Computed values

Q: What does HSE06 + SOC give for Cd$_3$HgTe$_4$ in P-4m2, no. 115?
A: The S$_{undoped}$(600 K) is -498 uV/K and the S$_{undoped}$(900 K) is -330 uV/K.

Task: estimate the r2SCAN-L result for Ti$_4$ZrSe$_{10}$ in P-3m1, no. 164 (remark: doubtful: it includes the strain energy of another functional's geometry).
Answer: ΔH$_f$ -1.3 eV atom⁻¹

Task: estimate the hybrid DFT (HSE06) result for CsSbTe$_4$ in P2$_1$/c, no. 14.
Answer: computed E$_g$ (direct) 1.50 eV and computed band-gap energy (incl. SOC) 1.28 eV

Q: What does r2SCAN+rVV10 give for C9H12N2O3 in P-1?
A: The ΔH$_f$ is -0.3 eV atom⁻¹.

Q: What does DFT (r2SCAN) give for CuRhTi in I4mm, no. 107?
A: The bulk modulus B$_0$ is 187 GPa.

Task: estimate the r2SCAN+rVV10 result for In$_5$ICl$_4$ in C2/m, no. 12.
Answer: closest In–Cl contact distance 2.78 angstrom and closest In–I contact distance 3.37 angstrom

Q: What does DFT (r2SCAN) give for GaInZn$_4$Sr$_2$Ge$_2$ in Amm2, no. 38 (at the lattice parameters of Sr$_2$Zn$_4$AlGaGe$_2$)?
A: The mean nearest-neighbour (NN) spacing is 2.688 angstrom and the In-site bond length averaged over the 5 nearest neighbours is 2.667 angstrom.

Task: estimate the DFT (r2SCAN) result for La2GaAl2Si in P-6m2.
Answer: mean interband ε″ (800–2500 nm) 16